First-principles data

1. KBiTe2 (R-3m, #166): r2SCAN+rVV10 unit cell volume (hexagonal axes) 436.3 Å³, number of atoms in the cell 12
2. TiPtSe2Te2 (Pm, #6): rev-vdW-DF2 unit cell volume 143.3 Å³, number of atoms in the cell 6
3. 1T-TiSe2 (P-3m1): rev-vdW-DF2 volume of the conventional unit cell (Z = 1) 64.18 Å³
4. Hf2AuAl (I4/mmm, #139): DFT (PBEsol) unit cell volume (Z = 2) 146.0 Å³
5. ordered BeSe0.5S0.5 (Cmmm, #65): DFT (PBEsol) unit cell volume (16 atoms) 259.3 Å³
6. ZrNb3Ru (R3m, #160): r2SCAN meta-GGA cell volume V (hexagonal axes) 263.7 Å³, number of atoms in the cell 15
7. RhPt3Sb8 (R-3, #148): r2SCAN meta-GGA cell volume (hexagonal axes) 818.3 Å³, number of atoms in the cell 36
8. Si2GeO6 (C2, #5): rigid-ion Morse (force field) volume of the unit cell (18 atoms) 247.4 Å³